DFT results

* SrMg11Zn (C2/m): r2SCAN interband part of Im ε(ω) at a photon energy of 3 eV 4.2, interband part of Im ε(ω) at a photon energy of 5 eV 0.99
* InZr4Te8 (R-3m): r²SCAN+rVV10 interband part of Im ε(ω) at a photon energy of 0.5 eV 11, interband part of Im ε(ω) at a photon energy of 0.75 eV 12, interband part of Im ε(ω) at a photon energy of 1 eV 13, interband part of Im ε(ω) at a photon energy of 1.25 eV 14, interband part of Im ε(ω) at a photon energy of 1.5 eV 18, interband part of Im ε(ω) at a photon energy of 2 eV 8.0
* MgAg5Au6 (Cmmm): r2SCAN interband part of Im ε(ω) at a photon energy of 0.5 eV 49, interband part of Im ε(ω) at a photon energy of 0.75 eV 14, interband part of Im ε(ω) at a photon energy of 1 eV 8.3, interband part of Im ε(ω) at a photon energy of 1.25 eV 7.5, interband part of Im ε(ω) at a photon energy of 1.5 eV 6.5, interband part of Im ε(ω) at a photon energy of 2 eV 3.1
* YScTeS (R3m): r2SCAN interband part of Im ε(ω) at a photon energy of 3 eV 7.0, interband part of Im ε(ω) at a photon energy of 5 eV 6.2
* CaAuAl (P4/nmm): r2SCAN interband part of Im ε(ω) at a photon energy of 3 eV 8.5, interband part of Im ε(ω) at a photon energy of 5 eV 5.2
* V2Ru2Ge (R-3m): r2SCAN interband part of Im ε(ω) at a photon energy of 0.5 eV 47, interband part of Im ε(ω) at a photon energy of 0.75 eV 26, interband part of Im ε(ω) at a photon energy of 1 eV 25, interband part of Im ε(ω) at a photon energy of 1.25 eV 27, interband part of Im ε(ω) at a photon energy of 1.5 eV 21, interband part of Im ε(ω) at a photon energy of 2 eV 31
* Sc12Cu6Sn (Im-3): r2SCAN interband part of Im ε(ω) at a photon energy of 0.5 eV 48, interband part of Im ε(ω) at a photon energy of 0.75 eV 56, interband part of Im ε(ω) at a photon energy of 1 eV 39, interband part of Im ε(ω) at a photon energy of 1.25 eV 27, interband part of Im ε(ω) at a photon energy of 1.5 eV 24, interband part of Im ε(ω) at a photon energy of 2 eV 20
* Pd2InS3 (P-3m1): r2SCAN interband part of Im ε(ω) at a photon energy of 3 eV 13, interband part of Im ε(ω) at a photon energy of 5 eV 6.6